r2SCAN meta-GGA gives Mg4Zn3Sb2O12 (C2/c) an antimony electric field gradient (Vzz) of -6.90 ×10²¹ V/m², a (Vxx − Vyy)/Vzz at the Sb site of 0.32, an absolute value of the nuclear quadrupole coupling constant of antimony of 90.6 MHz and a maximum antimony nuclear quadrupole resonance (NQR) frequency of 26.7 MHz.